- tetragonal Ti2MnRu [P4/mmm, tetragonal]: r2SCAN volume of the conventional unit cell (4 atoms) 55.96 Å³
- ordered Hf0.5Zr0.5O2 [P4/nbm, tetragonal]: PET-OMAD-S (machine-learned potential) volume of the conventional unit cell 130.3 Å³, number of atoms in the cell 12, volume per atom 10.86 Å³